Simulation summary

orthorhombic Cu2GeSeS2 (space group Imm2, #44) by r2SCAN meta-GGA → real permittivity ε′ at 633 nm 8.5, absorptive part ε2 of the complex permittivity for 633 nm light 6.6
rhombohedral Ba4RuRe2O12 (space group R-3m, #166) by r2SCAN meta-GGA → electric field gradient (EFG) Vzz at ruthenium nuclei -0.127 ×10²¹ V/m², asymmetry parameter η of the Ru EFG tensor 0.00, magnitude of the Ru quadrupole coupling constant 1.41 MHz, frequency of the uppermost Ru NQR line 0.422 MHz, electric field gradient (EFG) Vzz at rhenium nuclei 2.22 ×10²¹ V/m², asymmetry parameter η of the Re EFG tensor 0.00
rhombohedral CsIBr6 (space group R-3m, #166) by r2SCAN meta-GGA (remark: doubtful: two programs disagree under PBEsol) → mean high-frequency relative permittivity 5.415, polarization-averaged long-wavelength refractive index 2.327
HfZr2InB (space group P4/mmm) by r2SCAN meta-GGA → average imaginary part of the interband relative permittivity (800–2500 nm) 5.7
Sc2O2Te (space group I4/mmm) by r2SCAN with spin–orbit coupling (remark: The undoped crystal's own electrons and holes change the coefficient by 10 μV/K or more up to 10¹⁹ per cm³ at 600 K and up to 10²⁰ at 900 K, and the second set's often at heavier doping and lower temperature too. Those values hang on the gap, and on giving electrons and holes the same relaxation time. r2SCAN usually makes a gap too narrow. HSE06 gives these bands a gap of 0.55 eV) → intrinsic conductivity normalised by the relaxation time τ at 300 K 0.011 ×10¹⁸ per Ω m s, intrinsic conductivity normalised by the relaxation time τ at 600 K 0.79 ×10¹⁸ per Ω m s, intrinsic conductivity normalised by the relaxation time τ at 900 K 3.8 ×10¹⁸ per Ω m s
triclinic CuCr2O6 (space group P-1, #2) by r2SCAN+U → distance to the convex hull 88 meV/atom, theoretical density 3.97 g/cc
AgMg2GaTe4 (space group I-42m), interstitial F by r2SCAN+rVV10, against HSE06's band edges → acceptor ionization energy 0.45 eV, ionization energy of the deepest defect level, measured from the nearer band edge 0.45 eV
triclinic C6H8F4Hg2N2 (space group P-1, #2) by PET-MAD-S 1.6+D3(BJ) (machine-learned potential) → incompressibility 26 GPa
monoclinic Pt7In3 (space group C2/m, #12), +1.6% strain applied along the [010] axis by r2SCAN meta-GGA → DOS within ~0.2 eV of EF 0.522 states/eV per atom, E_strained − E_unstrained 1.577 meV/atom, uniaxial normal stress (compression negative) 1.948 GPa
WZr/a-ZrO2 stack by r2SCAN with HSE06 band edges (remark: a learned potential made the glass; doubtful) → hole Schottky barrier 4.18 eV
NbTe2 (space group P63/mmc) by r2SCAN+rVV10 → theoretical density 6.93 g/cc, ΔE vs. competing phases -49 meV/atom, cohesive energy Ec 4.47 eV atom⁻¹, D(EF) 0.32 per eV per atom [observed: NbTe2 (C2/m): density 7.62 g/cm³]
MgHgS2 (space group Pna21) by r2SCAN meta-GGA → stiffness matrix element C44 15.1 GPa, stiffness matrix element C55 14.8 GPa, stiffness matrix element C66 16.7 GPa
orthorhombic molybdenum iron boride (Mo2FeB2) (space group Immm, #71) by r2SCAN with spin–orbit coupling → local orbital moment on Fe for spin quantisation along the a axis 0.062 μ_B
grumiplucite (Bi2HgS4) (space group C2/m) by r2SCAN with spin–orbit coupling (remark: The undoped crystal's own electrons and holes change the coefficient by 10 μV/K or more up to 10¹⁸ per cm³ at 900 K, and the second set's often at heavier doping and lower temperature too. Those values hang on the gap, and on giving electrons and holes the same relaxation time. r2SCAN usually makes a gap too narrow. HSE06 gives these bands a gap of 1.35 eV) → intrinsic conductivity normalised by the relaxation time τ at 600 K 0.00022 ×10¹⁸ per Ω m s, intrinsic conductivity normalised by the relaxation time τ at 900 K 0.012 ×10¹⁸ per Ω m s
monoclinic Ag2CdSiSe3S (space group Cm, #8) by r2SCAN+rVV10 shifted to the HSE06 gap → computed energy difference ΔE (absorption onset minus band gap) 0.20 eV, threshold energy for direct absorption of 10 per micrometer 2.98 eV, direct absorption coefficient at 589 nm 2.8 per μm, ideal solar cell efficiency η (thickness L = 0.5 μm, direct absorption) 23.8 %
orthorhombic Rb2PbO3 (space group Cmc2_1, #36), hole carriers by r2SCAN with spin–orbit coupling (remark: The holes are so heavy that they may hop rather than move in bands, which the calculation assumes) → Seebeck coefficient at 300 K and a carrier concentration of 1e+18 cm⁻³ 784 μV/K, Seebeck coefficient at 300 K and a carrier concentration of 1e+19 cm⁻³ 585 μV/K, Seebeck coefficient at 300 K and a carrier concentration of 1e+20 cm⁻³ 388 μV/K, Seebeck coefficient at 300 K and a carrier concentration of 1e+21 cm⁻³ 199 μV/K